monoclinic Ga2Te2S in Cc by r2SCAN+rVV10 → E_above_hull 52 meV atom⁻¹, cohesive energy E_c 3.31 eV/atom, mass per unit volume 4.93 g/cm³, formation enthalpy with spin-orbit coupling -0.479 eV/atom
monoclinic CuB2F8 in C2/m by r2SCAN+U+rVV10 → E_above_hull 42 meV atom⁻¹, mass per unit volume 3.15 g/cm³
trigonal sodium calcium iron fluoride (NaCaFeF6) in P321 by r2SCAN+U → E_above_hull 4 meV atom⁻¹, mass per unit volume 3.13 g/cm³
monoclinic Tl2SiSe2S in C2/m by r2SCAN+rVV10 → E_above_hull 0.0 meV atom⁻¹, cohesive energy E_c 3.61 eV/atom, mass per unit volume 6.24 g/cm³, formation enthalpy with spin-orbit coupling -0.562 eV/atom
rhombohedral rubidium protactinium neptunium sulfide (Rb3PaNp3S8) in R-3m by r2SCAN+rVV10 → E_above_hull 12 meV atom⁻¹, cohesive energy E_c 5.17 eV/atom, mass per unit volume 5.32 g/cm³, formation enthalpy with spin-orbit coupling -1.855 eV/atom
monoclinic thallium holmium iodide (Tl3HoI6) in C2 by r2SCAN+rVV10 (remark: 4f levels left out) → E_above_hull 31 meV atom⁻¹, mass per unit volume 5.81 g/cm³, formation enthalpy with spin-orbit coupling -0.997 eV/atom
C12H28O4P2PtS4 in P-1 by r2SCAN+rVV10 → E_above_hull 72 meV atom⁻¹, cohesive energy E_c 4.20 eV/atom, mass per unit volume 1.96 g/cm³, formation enthalpy with spin-orbit coupling -0.382 eV/atom
rhombohedral sodium platinum scandium oxide (Na3PtSc3O8) in R-3m by r2SCAN → E_above_hull 16 meV atom⁻¹, cohesive energy E_c 5.55 eV/atom, mass per unit volume 4.76 g/cm³, formation enthalpy with spin-orbit coupling -2.641 eV/atom